First-principles data

Compound  Symmetry  System  Theory  Wire-grid extinction ratio (ER) at λ = 365 nm [dB]  Wire-grid transmission for the passed polarisation at 365 nm [%]
ErZrRu2  Fm-3m  gap: HSE06, wavelength: 365, period: 100, width: 30, height: 150  Meep, on r2SCAN+U  31.8  64
monoclinic Sc4SiTe3  P2/c  gap: HSE06, wavelength: 365, period: 40, width: 12, height: 150  Meep, on r2SCAN  18.3  83
trigonal CuGe3Si  P-3m1  gap: HSE06, wavelength: 365, period: 100, width: 30, height: 150  Meep, on r2SCAN  41.6  61
rhombohedral Y2N  R-3m  -  Meep, on r2SCAN  11.0  67